1. AgAu4Zn4 (I4/m): r2SCAN volume 16.1 Å³/atom
2. afwillite (Ca₃Si₂O₆(OH)₂·2H₂O): r2SCAN strongest infrared line 2812 cm-1, strongest infrared line's intensity 3463 km/mol, total infrared intensity 24411 km/mol, highest polar longitudinal frequency 3469 cm-1
3. Nb₆PtTa (#38): r2SCAN electrons per atom (filled shells, Ta 5d) 3.9, band centre from the Fermi level (filled shells, Ta 5d) -2.01 eV, electrons per atom (filled shells, Nb 4d) 4.3, band centre from the Fermi level (filled shells, Nb 4d) -1.85 eV, electrons per atom (filled shells, Pt 5d) 8.7, band centre from the Fermi level (filled shells, Pt 5d) -4.38 eV
4. MoNi₃ (#59): r2SCAN resistivity at 300 K (a) 46 μΩ cm, resistivity at 300 K (b) 9.9 μΩ cm, resistivity at 300 K (c) 61 μΩ cm
5. Li2MnV3O8 (R3): HSE06 net magnetic moment 0.00 μB/atom
6. SrCl2·6H2O (P321): r2SCAN+rVV10 vibrational free energy (50 K) 197 meV/atom, vibrational free energy (100 K) 196 meV/atom, vibrational free energy (200 K) 187 meV/atom, vibrational free energy (298 K) 173 meV/atom, vibrational free energy (600 K) 103 meV/atom, vibrational free energy (1000 K) -33 meV/atom
7. CoY₂ (#12): r2SCAN shear modulus 27.8 GPa, Young's modulus 70.3 GPa, Poisson ratio 0.26, density 5.24 g/cm³, hydrostatic bulk modulus 48.5 GPa, universal anisotropy index 0.16
8. GaLaSe₂ (#8): r2SCAN+rVV10 electron mass (along a) 0.36 m_e, electron mass (along b) 0.54 m_e, electron mass (normal to the ab plane) 2.4 m_e